Simulation summary

[HSE06] Rh2Pd13 [#2]: net magnetic moment = 8.80 μB/formula unit
[r²SCAN] Be3SiO5 [#2]: net magnetic moment = 0.00 μB per formula unit
[HSE06] FeCo6Pd [#25] (remark: another spin order may be lower): total spin moment = 15.11 μB/formula unit
[vdW-DF-cx] CaSrRu2O6 [#225] (remark: another spin order may be lower): magnetic moment = 3.16 μB per formula unit
[PBE] Li2Co6Pd2In3 [#194]: total spin moment per formula unit = 0.00 μB
[HSE06+D3(BJ)] Ca2IrNi [#160]: total spin moment = 0.22 μB/formula unit
[HSE06] LiOH [#129]: total magnetic moment = 0.00 μB per formula unit
[PBE] Rh2Sn [Pnma]: total magnetic moment = 0.00 μB per formula unit
[r²SCAN] NbMoC2 [#166]: net magnetic moment = 0.00 μB per formula unit
[r²SCAN+rVV10] Na3Mn2ZrTe6 [C2/m]: net magnetic moment = 9.0 μB/formula unit
[r²SCAN] InAlOCl [Pmmn]: total magnetic moment = 0.00 μB per formula unit
[LDA] MnPd [P4/mmm]: total spin moment per formula unit = 0.00 μB